K3BF6 [Fm-3m] by HSE06 -> cell volume per atom 14 Å^3/atom
Li8Sb2O9 [P-1] by r²SCAN -> density 4.10 g/cm^3, decomposition energy ΔEd (compound minus competing phases) 72 meV/atom, cohesive energy 4.24 eV/atom
perovskite CaTiO3 [Pnma] by HSE06 -> computed smallest direct gap 3.95 eV, density 4.08 g/cm^3; vs lab value: smallest direct gap 3.5 eV (orthorhombic perovskite, Gamma-Gamma, approximate), density 4.02 g/cm³ (ceramic, fired body)
1T-VS2 [P-3m1], 2D sheet, 2L by r2SCAN+D3(BJ) -> energy of cleavage 0.5 J/m²
ordered Hf0.75Zr0.25N [P-6m2] by optB88-vdW -> computed VBM–CBM gap 0.0 eV
KCaP [F-43m] by r2SCAN+rVV10 -> cell volume per atom 30 Å^3/atom
K3Fe2S4 [P-1] by r²SCAN -> maximum local moment m_max 3.41 Bohr magnetons, magnetisation μ0M 0.00 T, min(E_non-FM) − EFM -180 meV per magnetic atom
NaAlTe2 [P-4m2] by HSE06 -> computed smallest direct gap 2.04 eV
antifluorite Rb2S [Fm-3m], at 4 GPa by HSE03 -> computed lowest direct band-gap energy E_dir 3.891 eV
InBAsSb [R3m] by PBEsol -> unit-cell edge length a 3.314 angstrom, lattice parameter c 26.18 angstrom, density 6.447 g/cm^3, mean NN distance 2.291 angstrom, minimum first-shell coordination distance d_min of As 2.024 angstrom, longest As–neighbour distance in the first coordination sphere 2.024 angstrom
CaPd2In [Fm-3m] by r²SCAN -> solar-weighted absorptance of a planar surface 29 %, plasmonic FOM (−Re ε/Im ε) at 633 nm 1.15, R(633 nm) 67 %, daylight transmittance at a film thickness of 10 nm 51 %, reflectivity difference ΔR between polarisations at λ = 633 nm 0 points
InScAl2N4 [R-3m] by PET-MAD-S 1.6 (machine-learned potential) -> lowest ω_opt(Γ) (< 0 if imaginary) 124.6 cm⁻¹
TaAl (010) surface [Cmmm], 10.5 Å thick film by PBE -> N(E) within ~0.2 eV of EF 0.601 states/eV per atom
Li2O [Fm-3m], under 10 GPa pressure by PBEsol -> νH 0.209, isotropic aggregate VP 10.26 km/s, transverse acoustic velocity vT in polycrystalline form 6.221 km/s, elastic Debye temperature θD 1056 K
CePd2Al3 [P6/mmm] by r²SCAN -> E_f -0.9 eV/atom
B2NP [P-4m2], +4.5% [001] uniaxial strain by r²SCAN -> strain energy 25.60 meV/atom, axial stress under uniaxial loading (tensile positive) 21.36 GPa